Simulation summary

r2SCAN meta-GGA gives Sc₃PtGa₃ (C2/m) an average Bader volume of Sc of 12.2 Å³, an average Bader volume of Pt of 26.6 Å³ and an average Bader volume of Ga of 23.3 Å³.